First-principles data

formula, space group, case, functional, remark, result
β-trisilicon tetranitride, -, O-for-N substitution complexed with a P-for-Si substitution, HSE06, some electrons of O_N–P_Si(-4) may be the host's own; O_N–P_Si(-4) may not be converged; the host may rearrange around O_N(-1); some electrons of P_Si(-3) may be the host's own, binding energy (positive if they attract) (O_N(-1) + P_Si(-3) → O_N–P_Si(-4)) 1.13 eV
monoclinic hafnium dioxide, P2_1/c, W-for-Hf substitution complexed with a H interstitial, HSE06, -, binding energy (positive if they attract) (W_Hf(+2) + H_i(+1) → W_Hf–H_i(+3)) -0.28 eV; binding energy (positive if they attract) (W_Hf(+1) + H_i(+1) → W_Hf–H_i(+2)) -0.11 eV; binding energy (positive if they attract) (W_Hf(0) + H_i(+1) → W_Hf–H_i(+1)) 0.11 eV; binding energy (positive if they attract) (W_Hf(+1) + H_i(-1) → W_Hf–H_i(0)) 1.30 eV; binding energy (positive if they attract) (W_Hf(0) + H_i(-1) → W_Hf–H_i(-1)) 0.08 eV
α-aluminium oxide, -, La-for-Al substitution complexed with a Cu interstitial, PBE0, La_Al–Cu_i(+2) is lower with its parts further apart, binding energy (positive if they attract) (La_Al(0) + Cu_i(+2) → La_Al–Cu_i(+2)) 0.24 eV
low quartz (silicon(IV) oxide), -, Ga-for-Si substitution complexed with a Cu interstitial, HSE06, the host may rearrange around Ga_Si–Cu_i(-2); the host may rearrange around Cu_i(-1), binding energy (positive if they attract) (Ga_Si(-1) + Cu_i(-1) → Ga_Si–Cu_i(-2)) -0.23 eV
InGaZnO4 (indium gallium zinc oxide), P2/m, "Al-for-Zn substitution complexed with a Sn-for-Ga substitution, an ordered alloy", r2SCAN, -, binding energy (positive if they attract) (Al_Zn(+1) + Sn_Ga(+1) → Al_Zn–Sn_Ga(+2)) -0.33 eV
baddeleyite (zirconium oxide), -, F-for-O substitution complexed with a N-for-O substitution, HSE06, F_O–N_O(+6) may not be converged, binding energy (positive if they attract) (Fermi level at the host's own trapped hole's level) -0.58 eV
4H-carborundum, -, P-for-Si substitution complexed with a Si-site vacancy, HSE06, P_Si–v_Si can rearrange into a lower defect; v_Si can rearrange into a lower defect, binding energy (positive if they attract) (P_Si(+1) + v_Si(-1) → P_Si–v_Si(0)) 0.59 eV; binding energy (positive if they attract) (P_Si(+1) + v_Si(-2) → P_Si–v_Si(-1)) 1.26 eV; binding energy (positive if they attract) (P_Si(+1) + v_Si(-3) → P_Si–v_Si(-2)) 1.63 eV
cuprite dicopper oxide, -, Mg-for-Cu substitution complexed with a H interstitial, r2SCAN, the host may rearrange around Mg_Cu–H_i(0); the host may rearrange around H_i(-1), binding energy (positive if they attract) (Mg_Cu(+1) + H_i(-1) → Mg_Cu–H_i(0)) 1.90 eV
zircon-type hafnium(IV) silicate, -, Si-on-Hf antisite complexed with an O-site vacancy, HSE06, the host may rearrange around Si_Hf(+2), binding energy (positive if they attract) (Fermi level at the valence band's top) 0.31 eV